compound & symmetry & method & result \\
\hline
CaF6W & Fm-3m & DFT (PBEsol) & volume of the conventional unit cell 587.7 Å³; number of formula units Z 4 \\
Al2GaIn2Sb5 & Imm2 & r²SCAN+SOC & volume of the unit cell 629.4 Å³; number of atoms in the cell 20 \\
WO2 & Fddd & DFT (PBEsol) & unit-cell volume (24 atoms) 256.3 Å³; volume per atom 10.68 Å³ \\
YB6 (yttrium hexaboride) & Pm-3m & DFT (PBEsol) & volume of the unit cell (Z = 1) 67.68 Å³ \\
thiospinel manganese thiochromite & - & OFR2 & volume of the unit cell (56 atoms) 992.3 Å³ \\
Ba3CaN2O & P4/mmm & DFT (PBEsol) & unit cell volume 165.6 Å³; number of atoms in the cell 7; volume per atom 23.66 Å³ \\
CsFGeO3Pb & P-6m2 & DFT (PBEsol) & unit cell volume (Z = 1) 144.8 Å³; volume per atom 20.69 Å³ \\
Li2ZrWO6 & R3 & PW91 & cell volume (hexagonal axes, Z = 3) 331.2 Å³ \\
CoO6RuSr2 & P-1 & r2SCAN meta-GGA & volume of the conventional unit cell 238.6 Å³; number of formula units Z 2 \\
2H-BaCoO3 & P63/mmc & r2SCAN meta-GGA & volume of the unit cell 130.4 Å³; number of atoms in the cell 10; volume per atom 13.04 Å³ \\
Mn3Pd7 & C2/m & r2SCAN meta-GGA & unit cell volume 297.8 Å³; number of formula units Z 2 \\
La2MnPt3As4 & P-4m2 & r2SCAN meta-GGA & unit cell volume (10 atoms) 198.6 Å³ \\